Calculated properties

SrMg6Sn2 in P4/mmm by r2SCAN -> formation energy from the elements -0.26 eV atom⁻¹
CaLaMgNbO6 in Cm by r2SCAN -> effective mass of electrons 2.10 m₀
RhFr3Cl6 in C2/m by r2SCAN+rVV10 -> hull distance 36 meV/atom, density ρ 4.79 g/cm^3, formation energy per atom including spin-orbit coupling -1.756 eV atom⁻¹
TlBi3O4Br2 in Amm2 by r2SCAN -> DOS effective mass m_d* of the conduction band 0.41 m₀, effective density of states in the conduction band at 300 K 6.7e+18 cm⁻³, E_CB2 − E_CB1 0.75 eV, effective mass of a hole (m*_h) 1.9 m₀, hole density-of-states effective mass 3.7 m₀, effective DOS N_v (T = 300 K) 1.8e+20 cm⁻³
GaHf4Si3 in Pmm2 by r2SCAN -> C11 222 GPa, C12 124 GPa, C13 84.2 GPa, C22 263 GPa, C23 73.2 GPa, C33 336 GPa
ordered Mg0.5Zn0.5Se in R3m, electron transport by HSE06 + SOC -> thermoelectric power at 600 K and a carrier density of 1e+18 cm⁻³ -353 uV/K, thermoelectric power at 600 K and a carrier density of 1e+19 cm⁻³ -169 uV/K, thermoelectric power at 600 K and a carrier density of 1e+20 cm⁻³ -51 uV/K
BaZrB2O6 in R-3 by r2SCAN -> electric field gradient V_zz at O -5.38 ×10²¹ V/m², η_Q(O) 0.93, O quadrupolar coupling magnitude 3.33 MHz, highest NQR transition frequency for O 0.892 MHz
BeYNdCaO5 in Pna21 by r2SCAN -> shear modulus 87 GPa, modulus of elasticity 220 GPa
Al0.5625Ga0.4375As0.625Sb0.375/GaAsSb (Sb content 68.75%) grown on InP(001) by HSE06 + SOC -> CBO (second layer − the first layer) -0.287 eV, VBO (first layer − the second layer) -0.492 eV, calculated bandgap of the first layer 1.431 eV, calculated bandgap of the second layer 0.652 eV
Chevrel-phase Mo3Te4, Br replacing Te (BrTe) (3-fold site), sublattice concentration 1/16 by HSE06 (remark: doubtful: it includes the strain energy of another functional's geometry) -> substitutional energy -0.65 eV
CoLaSeO6 in P312 by r2SCAN+U -> B_0 166 GPa
L12 Cu3Ag by PBEsol (remark: doubtful: the k-mesh, or the interpolation on it, may be too coarse) -> average DOS within approximately ±0.2 eV of the Fermi level 0.335 states/eV per atom, mean Fermi speed 8.786 10⁵ m/s
Sc2AsS in R-3m by r2SCAN -> 3d-projected electron count per Sc site in the occupied bands 1.9, occupied Sc 3d band center relative to the Fermi level -3.45 eV, 4s-projected electron count per As site in the occupied bands 1.6, occupied As 4s band center relative to the Fermi level -11.64 eV, 4p-projected electron count per As site in the occupied bands 4.1, occupied As 4p band center relative to the Fermi level -3.45 eV
Bi4Ti in Ibam by r2SCAN+rVV10 -> average QTAIM atomic volume of Ti 12.4 Å^3, average QTAIM atomic volume of Bi 32.5 Å^3
BaMn2(P2O7)2 in P-1 by r2SCAN+U -> C45 0.0 GPa, C46 -2.9 GPa, C56 -2.1 GPa
ordered Na0.5Li0.5Zn2InTe4 in P-4 by HSE06 -> formation energy from the elements -0.66 eV atom⁻¹
SrB2C2 in I4/mcm, holes in the valence band by r2SCAN + SOC (remark: The undoped crystal's own electrons and holes change the coefficient by 10 μV/K or more up to 10¹⁸ per cm³ at 600 K and up to 10¹⁹ at 900 K, and the second set's often at heavier doping and lower temperature too. Those values hang on the gap, and on giving electrons and holes the same relaxation time. r2SCAN usually makes a gap too narrow. HSE06 gives these bands a gap of 0.85 eV) -> thermoelectric power at 900 K and a carrier density of 1e+18 cm⁻³ 78 uV/K, thermoelectric power at 900 K and a carrier density of 1e+19 cm⁻³ 299 uV/K, thermoelectric power at 900 K and a carrier density of 1e+20 cm⁻³ 368 uV/K, thermoelectric power at 900 K and a carrier density of 1e+21 cm⁻³ 201 uV/K
RuLa4Se2S in P2/m by r2SCAN+rVV10 -> worst-axis resistivity scaling figure of merit ρ_0 × λ 36.6 ×10⁻¹⁶ Ω m²
zircon-type TaBO4 by r2SCAN -> net spin moment 0.00 Bohr magnetons per atom
Pt2Pd3Y in R-3m by r2SCAN -> D(E_F) with spin-orbit interaction 0.57 per eV per atom
ordered Ga0.4In0.6N in C2/m by PBEsol -> formation energy from the elements 0.06 eV atom⁻¹
Pt2Ba3O7 in Cc by HSE06 -> calculated energy gap 0.66 eV
PuSrCl4 in C2/c by r2SCAN+U -> hull distance 0.0 meV/atom, density ρ 4.77 g/cm^3
Al2Se2Te in I41md by OFR2 (remark: doubtful) -> hole effective mass m_h* harmonically averaged over directions 1.687 m₀
Ni2TaSe2S in P21/m by r2SCAN+rVV10 -> 3p-projected electron count per S site in the occupied bands 4.5, occupied S 3p band center relative to the Fermi level -4.43 eV
SnAl2Ga2 in I4/mmm by r2SCAN -> imaginary dielectric function ε_2 (interband only) at 3 eV 14, imaginary dielectric function ε_2 (interband only) at 5 eV 2.4
C34H18O20Sr5 (001) surface in P-1, top layer 2 H, then half a plane of H, 2 C and 2 C, from the bulk band edges by HSE06 -> surface electron affinity 1.58 eV
V4Ca6BaO17 in R-3m by r2SCAN -> hull distance 0.0 meV/atom, cohesive energy of the solid 6.04 eV atom⁻¹, density ρ 3.58 g/cm^3
fluorite-type SiO2 in Fm-3m by LDA -> total energy with respect to the C2/m structure 1039 meV/atom
AuHf2B2 in Cmmm by r2SCAN -> 5d-projected electron count per Hf site in the occupied bands 3.0, occupied Hf 5d band center relative to the Fermi level -2.97 eV, 5d-projected electron count per Au site in the occupied bands 9.5, occupied Au 5d band center relative to the Fermi level -5.21 eV, 2p-projected electron count per B site in the occupied bands 2.6, occupied B 2p band center relative to the Fermi level -4.22 eV
Re2Ho in P63/mmc by r2SCAN -> imaginary dielectric function ε_2 (interband only) at 0.5 eV 70, imaginary dielectric function ε_2 (interband only) at 0.75 eV 71, imaginary dielectric function ε_2 (interband only) at 1 eV 49, imaginary dielectric function ε_2 (interband only) at 1.25 eV 48, imaginary dielectric function ε_2 (interband only) at 1.5 eV 40, imaginary dielectric function ε_2 (interband only) at 2 eV 27
WFeCa2O6 in P-1 by r2SCAN+U -> hull distance 25 meV/atom, density ρ 5.79 g/cm^3